DFT results

CaCu3Ru4O12 (Im-3) by r2SCAN → single-axis rms displacement u_rms (Ca, 0 K) 0.053 Å, single-axis rms displacement u_rms (Cu, 0 K) 0.037 Å, single-axis rms displacement u_rms (Ru, 0 K) 0.029 Å, single-axis rms displacement u_rms (O, 0 K) 0.055 Å
Mg6Ge2Si (Immm) by r2SCAN → single-axis rms displacement u_rms (Mg, 0 K) 0.060 Å, single-axis rms displacement u_rms (Ge, 0 K) 0.042 Å, single-axis rms displacement u_rms (Si, 0 K) 0.052 Å
tetragonal SrThP2S8 (P42/mbc, No. 135) by r2SCAN+rVV10 → single-axis rms displacement u_rms (Sr, 0 K) 0.048 Å, single-axis rms displacement u_rms (Th, 0 K) 0.033 Å, single-axis rms displacement u_rms (P, 0 K) 0.048 Å, single-axis rms displacement u_rms (S, 0 K) 0.057 Å
FeTaMoO6 (P42nm) by r2SCAN+U → single-axis rms displacement u_rms (Fe, 0 K) 0.042 Å, single-axis rms displacement u_rms (Ta, 0 K) 0.031 Å, single-axis rms displacement u_rms (Mo, 0 K) 0.033 Å, single-axis rms displacement u_rms (O, 0 K) 0.055 Å
monoclinic La3Y13O24 (C2, No. 5) by r2SCAN → single-axis rms displacement u_rms (La, 0 K) 0.032 Å, single-axis rms displacement u_rms (Y, 0 K) 0.034 Å, single-axis rms displacement u_rms (O, 0 K) 0.056 Å
BaSbF5 (Pbcm) by r2SCAN → single-axis rms displacement u_rms (Ba, 0 K) 0.038 Å, single-axis rms displacement u_rms (Sb, 0 K) 0.040 Å, single-axis rms displacement u_rms (F, 0 K) 0.073 Å
Co7O2(AsO6)(AsO4) (Imma) by r2SCAN+U → single-axis rms displacement u_rms (Co, 0 K) 0.041 Å, single-axis rms displacement u_rms (As, 0 K) 0.033 Å, single-axis rms displacement u_rms (O, 0 K) 0.054 Å
rhombohedral NaTlO2 (R-3m, No. 166) by r2SCAN → single-axis rms displacement u_rms (Na, 0 K) 0.064 Å, single-axis rms displacement u_rms (Tl, 0 K) 0.031 Å, single-axis rms displacement u_rms (O, 0 K) 0.059 Å
škáchaite (CaCo(CO3)2) by r2SCAN+U → single-axis rms displacement u_rms (Ca, 0 K) 0.049 Å, single-axis rms displacement u_rms (Co, 0 K) 0.042 Å, single-axis rms displacement u_rms (C, 0 K) 0.051 Å, single-axis rms displacement u_rms (O, 0 K) 0.061 Å
orthorhombic BaLaCuS3 (Pnma, No. 62) by r2SCAN → single-axis rms displacement u_rms (Ba, 0 K) 0.038 Å, single-axis rms displacement u_rms (La, 0 K) 0.037 Å, single-axis rms displacement u_rms (Cu, 0 K) 0.052 Å, single-axis rms displacement u_rms (S, 0 K) 0.052 Å
trigonal Mg2ZnP2 (P3m1, No. 156) by r2SCAN → single-axis rms displacement u_rms (Mg, 0 K) 0.062 Å, single-axis rms displacement u_rms (Zn, 0 K) 0.049 Å, single-axis rms displacement u_rms (P, 0 K) 0.051 Å
rhombohedral CaIn2As2 (R-3m, No. 166) by r2SCAN+rVV10 → single-axis rms displacement u_rms (Ca, 0 K) 0.054 Å, single-axis rms displacement u_rms (In, 0 K) 0.041 Å, single-axis rms displacement u_rms (As, 0 K) 0.043 Å
antifluorite Li2Te (Fm-3m) by r2SCAN → single-axis rms displacement u_rms (Li, 0 K) 0.097 Å, single-axis rms displacement u_rms (Te, 0 K) 0.042 Å
orthorhombic CaAgF3 (Pnma, No. 62) by r2SCAN → single-axis rms displacement u_rms (Ag, 0 K) 0.051 Å, single-axis rms displacement u_rms (Ca, 0 K) 0.050 Å, single-axis rms displacement u_rms (F, 0 K) 0.076 Å
tetragonal Na5Tm4Si4O16F (I-4, No. 82) by r2SCAN → single-axis rms displacement u_rms (Na, 0 K) 0.068 Å, single-axis rms displacement u_rms (Tm, 0 K) 0.030 Å, single-axis rms displacement u_rms (Si, 0 K) 0.040 Å, single-axis rms displacement u_rms (O, 0 K) 0.057 Å, single-axis rms displacement u_rms (F, 0 K) 0.061 Å
Rb2Li2GeO4 (P-1) by r2SCAN → single-axis rms displacement u_rms (Rb, 0 K) 0.052 Å, single-axis rms displacement u_rms (Li, 0 K) 0.080 Å, single-axis rms displacement u_rms (Ge, 0 K) 0.039 Å, single-axis rms displacement u_rms (O, 0 K) 0.064 Å
Sr6UO8 (Fm-3m) by r2SCAN+U → single-axis rms displacement u_rms (Sr, 0 K) 0.040 Å, single-axis rms displacement u_rms (U, 0 K) 0.026 Å, single-axis rms displacement u_rms (O, 0 K) 0.061 Å
perovskite YGaO3 (Pnma) by r2SCAN → single-axis rms displacement u_rms (Y, 0 K) 0.035 Å, single-axis rms displacement u_rms (Ga, 0 K) 0.035 Å, single-axis rms displacement u_rms (O, 0 K) 0.053 Å
Cu2MnGeS4 (Pmn21) by r2SCAN → single-axis rms displacement u_rms (Cu, 0 K) 0.053 Å, single-axis rms displacement u_rms (Mn, 0 K) 0.051 Å, single-axis rms displacement u_rms (Ge, 0 K) 0.041 Å, single-axis rms displacement u_rms (S, 0 K) 0.051 Å